PdCo₂SiO₄ (Fmm2), +3% biaxial strain in the (001) plane, other dimensions held by HSE06 hybrid DFT => calculated VBM–CBM gap 0.8 eV
HZO (P-4m2) by AM05 (remark: doubtful) => orientationally averaged effective hole mass (harmonic average) 1.222 m0